We ran HSE06 with spin–orbit coupling on valence-band holes in As$_{2}$Se$_{2}$S (C2/m) and found that its Seebeck coefficient at 600 K and a carrier concentration of 1e+18 cm⁻³ is 641 μV/K, its Seebeck coefficient at 600 K and a carrier concentration of 1e+19 cm⁻³ is 444 μV/K, its Seebeck coefficient at 600 K and a carrier concentration of 1e+20 cm⁻³ is 254 μV/K and its Seebeck coefficient at 600 K and a carrier concentration of 1e+21 cm⁻³ is 90 μV/K.

When a (110)-oriented CoNi$_{3}$ surface (P4/mmm) (6.9 Å thick film) is calculated with r2SCAN meta-GGA (remark: doubtful: it includes the strain energy of another functional's geometry), the specific surface energy is 2.54 J m⁻².